First-principles data

the study of a defect (r2SCAN, against HSE06's band edges) gives interstitial F in SrZn2O3 in Immm a formation energy of the defect with the Fermi level at mid-gap, under growth conditions that favour it of 1.74 eV and an energy to form the interstitial from its elemental reservoir at a mid-gap Fermi level of -2.16 eV.
the study of a defect (r2SCAN, against HSE06's band edges) predicts that Cu$_{\mathrm{Sn}}$ in rhombohedral ordered Sn$_{0.2}$Ge$_{0.8}$Te$_{0.8}$Se$_{0.2}$ in No. 160 has a formation energy of the defect with the Fermi level at mid-gap, under growth conditions that favour it of 0.02 eV.
the study of a defect (r2SCAN, against HSE06's band edges) gives Ni$_{\mathrm{i}}$ in monoclinic CuGaOS in No. 14 a formation energy of the defect with the Fermi level at mid-gap, under growth conditions that favour it of 1.49 eV and an energy to form the interstitial from its elemental reservoir at a mid-gap Fermi level of 1.18 eV.